Computed values

Ca3Ga2As4 (010) (space group Pnnm), Ca-terminated, with As beneath by r2SCAN -> surface energy γ 0.8 J m⁻²
ordered Na2.75Li0.25AlF6 (02-21) (space group R-3) by r2SCAN -> surface energy γ 0.5 J m⁻²
BaCrF5 (010) (space group P2_12_12_1), F-terminated, with 2 F beneath by r²SCAN+U -> surface energy γ 0.8 J m⁻²
ZrB12 (100) (space group Fm-3m) by r2SCAN -> surface energy γ 2.6 J m⁻²
HfSe (100) (space group I4_1md), 5.3 Å thick layer by PBEsol -> surface energy γ 1.6 J m⁻²
rock-salt YSb (100), YSb-terminated, with YSb beneath by r²SCAN+rVV10 -> surface energy γ 0.8 J m⁻²
TlAg16Ga7B8O32 (110) (space group I-4) by r2SCAN (remark: perhaps lowered by a distortion) -> surface energy γ 0.8 J m⁻²
HoScB4 (10-12) (space group P6/mmm) by r2SCAN -> surface energy γ 2.2 J m⁻²
AcOBr (space group P4/nmm), (100) surface, 6.4 Å film by r²SCAN+D3(BJ)-ATM -> surface energy γ 0.9 J m⁻²
Li3MgGa2 (0001) (space group P6_3/mmc) by r2SCAN -> surface energy γ 0.6 J m⁻²
Sr2Ni5Zn5 (021) (space group Cmmm), spin-restricted by r2SCAN -> surface energy γ 1.1 J m⁻²
MnSb2Te4 (space group C2/m), (010) surface, ending in MnSb2Te4 over MnSb2Te4 by r²SCAN+rVV10 -> surface energy γ 0.5 J m⁻²
MoB (space group I41/amd), (100) surface, 4.7 Å film by r2SCAN -> surface energy γ 3.8 J m⁻²
LiTa3O8 (21-2) (space group P2_1/c) by r2SCAN -> surface energy γ 1.1 J m⁻²
W2O3I4 (space group C2/m), (001) surface by r²SCAN+rVV10 -> surface energy γ 0.1 J m⁻²
Cs2AgTaTe4 (space group Fddd), (001) surface by r²SCAN+rVV10 -> surface energy γ 0.2 J m⁻²